Simulation summary

Formula	Space group	System	Theory	Remark	Result
MgSnO3	R3c	Sn on Mg's site	r2SCAN with HSE06 band edges	further charges may be stable	unpaired electron count at charge +2 0.00; unpaired electron count at charge +1 1
β-V₂O₅	-	-1.2% uniaxial deformation along [100]	PET-MAD-S 1.6+D3(BJ) (machine-learned potential)	-	min. optical phonon freq. at Γ (imag. as negative) 101.6 cm-1
C₁₀H₁₅NO₂	P1̄	-	r2SCAN+rVV10	-	average volume per atom 8.3 Å³ per atom
Rb₂CeYSe₄	P2/m	-	r2SCAN+rVV10	-	average volume per atom 31.5 Å³ per atom
Cu₂CrS₄	I4̄2m	-	r2SCAN+rVV10	-	Cr–S nearest-neighbor distance 2.12 angstrom; Cu–S nearest-neighbor distance 2.25 angstrom
Pa2NHSe2	Ibam	-	DFT-r2SCAN	-	Vzz(N) -0.44 ×10²¹ V/m²; EFG asymmetry (N) 0.45; magnitude of e²qQ/h at the N site 0.218 MHz; max. NQR freq. (N) 0.188 MHz; Vzz(H) 0.08 ×10²¹ V/m²; EFG asymmetry (H) 0.08
Hf3ZrO8	Amm2	+2% biaxial strain in the (001) plane	G0W0+BSE	-	refractive index n at 589 nm with electron-hole interaction 2.216
TiSiO4	F-43m	N on O's site, in the growth that favours it most	r2SCAN with HSE06 band edges	-	defect formation energy of the +1 charge state for EF at the valence band edge 1.41 eV; defect formation energy of the 0 charge state for EF at the valence band edge 2.67 eV; defect formation energy of the -1 charge state for EF at the valence band edge 5.71 eV
Ba₂Ca₁₂Ga₇	P6̄	-	DFT-r2SCAN	-	occupation n_5p per Ba atom 6.0; occupied Ba 5p band centre relative to EF -14.12 eV; occupation n_4s per Ga atom 1.7; occupied Ga 4s band centre relative to EF -5.63 eV; occupation n_4p per Ga atom 3.5; occupied Ga 4p band centre relative to EF -0.89 eV
Li₂CaMoCl₈	P1̄	-	r2SCAN+U+rVV10	-	formation enthalpy -1.79 eV atom⁻¹
Mg-terminated potassium magnesium fluoride (001)–copper(001) interface	-	-	r2SCAN+rVV10	-	separation between the metal and substrate slabs 2.55 angstrom
RbTmZnBr₆	P312	-	r2SCAN+rVV10	-	formation enthalpy -1.70 eV atom⁻¹